DFT results

- rhombohedral perovskite praseodymium aluminate: DFT (r2SCAN) ρ 6.69 g/cm^3, decomposition energy ΔEd (compound minus competing phases) -82 meV per atom
- Co3MnF12 [P-1]: hybrid DFT (HSE06) ρ 3.71 g/cm^3
- Li2Ca3Al7 [R-3m]: DFT (PBEsol) ρ 2.24 g/cm^3, total DOS at the Fermi energy 0.42 per eV per atom
- SrP [P-62m]: r2SCAN+rVV10 ρ 3.50 g/cm^3, decomposition energy ΔEd (compound minus competing phases) -19 meV per atom, atomization energy per atom 4.00 eV per atom
- CsNaPtC2 [P3m1]: DFT (r2SCAN) ρ 4.88 g/cm^3, decomposition energy ΔEd (compound minus competing phases) 120 meV per atom, atomization energy per atom 4.58 eV per atom
- KBaMn4P4 [P4/mmm]: DFT (r2SCAN) ρ 4.10 g/cm^3, atomization energy per atom 3.79 eV per atom, total DOS at the Fermi energy 0.285 per eV per atom
- LiLaIr2H6 [Fm-3m]: DFT (r2SCAN) ρ 9.06 g/cm^3, atomization energy per atom 3.83 eV per atom, total DOS at the Fermi energy 0.17 per eV per atom
- Zr3N [P63/mmc]: DFT (PBEsol) ρ 6.79 g/cm^3, total DOS at the Fermi energy 1.03 per eV per atom